Computed values

At the r2SCAN+rVV10 level, P6_3/mmc niobium diselenide (0001) on a Fm-3m nickel(100) substrate shows a work per unit area to separate the interface into two free surfaces of 2.13 J m-2, a shortest interatomic distance across the interface of 2.29 Å and a Φ(NbSe2) − Φ(Ni) of 0.668 eV.
According to r2SCAN+rVV10, P6_3/mmc neodymium(0001) on a Fm-3m titanium nitride (100) substrate has a work per unit area to separate the interface into two free surfaces of 2.00 J m-2, a shortest interatomic distance across the interface of 2.47 Å and a Φ(Nd) − Φ(TiN) of 0.59 eV.
According to r2SCAN+rVV10, Pnma titanium monosilicide (001) on a R-3m SnSb2Te4(0001) substrate (remark: this method failed a lab check: work of separation) has a work per unit area to separate the interface into two free surfaces of 0.86 J m-2.
At the r2SCAN+rVV10 level, R-3m PdCoO2(0001) on a Fm-3m platinum(111) substrate shows a work per unit area to separate the interface into two free surfaces of 4.70 J m-2, a shortest interatomic distance across the interface of 2.76 Å and a Φ(PdCoO2) − Φ(Pt) of -1.23 eV.